According to r²SCAN, tetragonal TaW6Mo (space group #123) has an unscreened free-carrier plasma energy ħω_p of 6.37 eV, a minimum Drude plasma frequency over polarization directions of 6.30 eV, a percentage of solar radiation absorbed by an opaque slab of 38 %, a light transmittance τv of a 10 nm layer of 18 %, a width of the energy range where the principal components of Re ε differ in sign of 0.00 eV and a ⟨ε2^inter⟩ (800–2500 nm) of 28.

At the r²SCAN level, monoclinic Cu2ZnSiSeS3 (space group #8) (evaluated at temperature T = 300 K) shows an upper cut-off frequency enclosing 50% of the integrated spectral thermal conductivity κ(ω) for 100 nm grains of 49 cm⁻¹ and an upper cut-off frequency enclosing 90% of the integrated spectral thermal conductivity κ(ω) for 100 nm grains of 96 cm⁻¹.

At the r²SCAN level, Tl5BiTe4 (space group C2/m) shows a lowest antisite pair formation energy of 0.60 eV.

According to r²SCAN, tetragonal Rb2KReO4 (space group #82) has a volume of 20.1 A^3/atom.